Simulation summary

| crystal | space group | theory | remark | result |
|---|---|---|---|---|
| tetragonal Zr2Ni2Ag | P4/mbm | r²SCAN | metallic, and in good metals electrons carry most of the heat | Pugh's ratio B/G 2.62; vl 5.11 km/s; shear wave velocity 2.57 km/s; average sound speed v_avg 2.88 km/s; Debye characteristic temperature 337 K; minimum phonon thermal conductivity 0.88 W/m-K |
| InZr4Se8 | R-3m | r2SCAN+rVV10 | - | mean atomic volume 28 Å³ per atom |
| rhombohedral Y4Ag3In | R-3m | r²SCAN | - | formation energy -0.4 eV/atom |
| tetragonal CaAu4Zn9 | I4/mcm | r²SCAN | - | electric field gradient (EFG) Vzz at calcium nuclei 0.32 ×10²¹ V/m²; ηQ(Ca) 0.00; absolute value of eQV_zz/h at the calcium nucleus 0.316 MHz; highest NQR transition frequency for Ca 0.068 MHz |
| rhombohedral Rb2NaVF6 | R-3m | r2SCAN+U | - | magnetic moment per atom 0.2 μB/atom |
| La4Pd12Ag | Im-3m | r²SCAN | - | mean atomic volume 19 Å³ per atom |
| tetragonal WAl | P4/nmm | r²SCAN | - | compression modulus 199 GPa |
| hexagonal SnSeS | P6_3mc | r2SCAN+rVV10 | - | electric field gradient (EFG) Vzz at tin nuclei 0.62 ×10²¹ V/m²; ηQ(Sn) 0.00; electric field gradient (EFG) Vzz at selenium nuclei -5.41 ×10²¹ V/m²; ηQ(Se) 0.00; electric field gradient (EFG) Vzz at sulfur nuclei -5.94 ×10²¹ V/m²; ηQ(S) 0.00 |